Calculated properties

ZnBr$_2$·2H$_2$O [Immm, #71] / r2SCAN+rVV10 / number of electrons in occupied 3d states per Zn atom: 10 / DOS-weighted average of E − E$_{VBM}$ over occupied Zn 3d states: -4.77 eV / number of electrons in occupied 2p states per O atom: 5.1 / DOS-weighted average of E − E$_{VBM}$ over occupied O 2p states: -4.19 eV / number of electrons in occupied 1s states per H atom: 0.4 / DOS-weighted average of E − E$_{VBM}$ over occupied H 1s states: -6.98 eV